DFT results

r2SCAN predicts that Na2CrO4 (Cmcm) has a frequency of the strongest IR mode of 935 1/cm, an infrared intensity IIR of the strongest IR-active phonon of 753 km/mol, a total intensity of the IR-active modes of 2601 km/mol and a wavenumber of the highest-lying longitudinal polar phonon of 1012 1/cm. HSE06 gives a (1 1 0)-oriented surface of Mg₂VO₄ (I4₁/amd, no. 141) (terminated by a half-occupied layer of Mg₂O₄, with V beneath, from the bulk band edges) a surface ionization potential (IP) of 5.83 eV. r2SCAN gives MgNiCuIn (F-43m) a Fermi-level DOS projected onto Ni 3d orbitals (per eV per Ni atom) of 0.56, a Fermi-level DOS projected onto Cu 3d orbitals (per eV per Cu atom) of 0.076, a Fermi-level DOS projected onto In 5s orbitals (per eV per In atom) of 0.067 and a Fermi-level DOS projected onto In 5p orbitals (per eV per In atom) of 0.46. HSE06 gives CrO(PO4) (P-1) a magnitude of the largest Cr magnetic moment within atomic spheres of 0.86 Bohr magnetons and a magnitude of the largest O magnetic moment within atomic spheres of 0.22 Bohr magnetons. HSE06 gives Sr₂Pb₂CuFeO₆ (Pnc2, no. 30) a largest local moment of 3.92 Bohr magnetons, a μ0M of 0.00 T and an energetic preference for ferromagnetism over the lowest-lying alternative ordering of -192 meV per magnetic atom. PBEsol gives TaGe (P2₁3, no. 198) a shear modulus G of 99 GPa and a Young's modulus of 253 GPa. HSE06 predicts that AgPdSbSe₃ (P2₁2₁2₁, no. 19) has a theoretical lowest direct bandgap of 1.08 eV, a theoretical band gap with SOC of 1.00 eV and a theoretical min. direct gap (incl. SOC) of 1.04 eV. PBEsol gives Sn6SeTe5 (C2/m) a bulk elastic modulus of 48 GPa.